Simulation summary

Crystal, Space group, Functional, Remark, Bulk-to-shear modulus ratio, Speed of sound (longitudinal) [km s⁻¹], Transverse sound velocity [km s⁻¹], Average elastic wave velocity v_m [km s⁻¹], T_D [K], Minimum lattice thermal conductivity [W/(m·K)]
Pb2TiO(SeO3)2ClF, P2_1, DFT-r2SCAN, -, 1.66, 3.62, 2.09, 2.32, 274, 0.68
Cs2LiRh3F12, R-3m, DFT-r2SCAN, -, 1.93, 4.10, 2.27, 2.53, 302, 0.77
PdAg2Au9, P4/mmm, DFT-r2SCAN, "metallic, and in good metals electrons carry most of the heat", 5.68, 3.28, 1.24, 1.40, 162, 0.48
gamma-triphosphorus pentanitride, Imm2, DFT-r2SCAN, -, 1.13, 9.38, 5.97, 6.57, 927, 2.7